{"formula": "Ba2MnFeO6", "sg": "Cc", "xc": "r²SCAN+U", "magnetic moment [μB per formula unit]": 0.00}
{"formula": "hexagonal cobalt silicide Co3Si", "sg": "P6_3/mmc", "xc": "DFT (r2SCAN)", "net moment [μB/formula unit]": 3.95}
{"formula": "rock-salt NbC", "sg": "Fm-3m", "xc": "PBE+D3", "magnetic moment [μB per formula unit]": 0.00}
{"formula": "orthorhombic CaPd2PH", "sg": "Cmcm", "xc": "r²SCAN+rVV10", "magnetic moment [μB per formula unit]": 0.00}
{"formula": "Na3MnCr3Se8", "sg": "R-3m", "xc": "DFT (r2SCAN)", "magnetic moment per formula unit [μB]": 12.0}
{"formula": "orthorhombic intermetallic Fe14AlGa", "sg": "Cmmm", "xc": "DFT (r2SCAN)", "net moment per formula unit [μB]": 36.02}
{"formula": "hexagonal Ti2W2C3N", "sg": "P6_3/mmc", "xc": "DFT (r2SCAN)", "magnetic moment per formula unit [μB]": 0.00}
{"formula": "tetragonal tantalum tungsten osmium antimonide Ta8WOsSb2", "sg": "P-4m2", "xc": "r²SCAN+rVV10", "magnetic moment [μB per formula unit]": 0.00}
{"formula": "orthorhombic zirconium titanium iron hydride Zr3TiFe4H4", "sg": "Fmm2", "xc": "DFT-PBEsol", "remark": "another spin order may be lower", "magnetic moment [μB per formula unit]": 3.64}
{"formula": "monoclinic K2Na2Eu4Ta2O13", "sg": "C2/c", "xc": "DFT (r2SCAN)", "net moment [μB/formula unit]": 24.00}
{"formula": "CaBN", "sg": "Cmcm", "xc": "DFT (r2SCAN)", "magnetic moment [μB/formula unit]": 0.00}
{"formula": "monoclinic tungsten sulfide W26S53", "sg": "Cm", "xc": "r²SCAN+D4", "net magnetic moment [μB/formula unit]": 0.00}
{"formula": "monoclinic potassium zinc vanadium oxide KZnVO4", "sg": "Cc", "xc": "DFT (r2SCAN)", "magnetic moment per formula unit [μB]": 0.00}
{"formula": "orthorhombic intermetallic CoPt3", "sg": "Pmmn", "xc": "OFR2", "remark": "another spin order may be lower", "net moment per formula unit [μB]": 3.02}
{"formula": "tetragonal neodymium nickel oxide Nd2NiO4", "sg": "I4/mmm", "xc": "r²SCAN+U", "remark": "4f moments left out", "magnetic moment per formula unit [μB]": 0.00}
{"formula": "Th3Fe", "sg": "Cmcm", "xc": "DFT (LDA)", "total spin moment per formula unit [μB]": 0.00}
{"formula": "PdAl2O4", "sg": "P-1", "xc": "DFT (r2SCAN)", "magnetic moment per formula unit [μB]": 0.00}
{"formula": "tetragonal Ba2CrTaSO5", "sg": "I4mm", "xc": "OFR2", "remark": "not the ground state", "net moment [μB per formula unit]": 3.0}
{"formula": "monoclinic strontium indium neptunium bromide SrIn2NpBr8", "sg": "P2/m", "xc": "r²SCAN+rVV10", "magnetic moment [μB/formula unit]": 0.00}
{"formula": "Fe4Ni2GaGe", "sg": "P-4m2", "xc": "DFT (r2SCAN)", "remark": "another spin order may be lower", "net magnetic moment [μB/formula unit]": 10.85}
{"formula": "monoclinic TiVMoSnS8", "sg": "P2/m", "xc": "DFT-PBEsol", "remark": "another spin order may be lower", "total magnetic moment [μB/formula unit]": 1.20}
{"formula": "trigonal Hf2NF2", "sg": "P-3m1", "xc": "r²SCAN+rVV10", "net moment [μB per formula unit]": 0.00}
{"formula": "monoclinic intermetallic V8Co", "sg": "C2/m", "xc": "DFT (r2SCAN)", "remark": "the magnetic order is undecided", "net moment per formula unit [μB]": 1.13}
{"formula": "monoclinic copper iron aluminum oxide Cu2FeAlO4", "sg": "P2/c", "xc": "r²SCAN+U", "magnetic moment [μB/formula unit]": 0.00}